Computed values

Calculations on cubic CoNi₃Se₄ (space group P4̄3m) (-1.5% biaxial strain parallel to (110)) with PBEsol+DMFT yield an electronic heat capacity coefficient γ of 31.688 mJ/(mol K²).
Calculations on Ta3MoGe2C2 (space group P3m1) with PBEsol+DMFT yield an electronic heat capacity coefficient γ of 8.176 mJ/(mol K²).
Calculations on rhombohedral Fe₃Sn₂ (space group R3̄m) with PBEsol+DMFT yield an electronic heat capacity coefficient γ of 121.45 mJ/(mol K²).
Calculations on tetragonal Co₄GaSc₅ (space group P4/mmm) with PBEsol+DMFT yield an electronic heat capacity coefficient γ of 24.01 mJ/(mol K²).